First-principles data

The (131) surface of SrSnO3 in Cmcm was studied in r2SCAN, where its surface formation energy equals 1.14 J/m^2.

The (010) surface of Fe2Ru2CuGa7 in C2 was studied in r2SCAN, where its surface formation energy equals 1.23 J/m^2.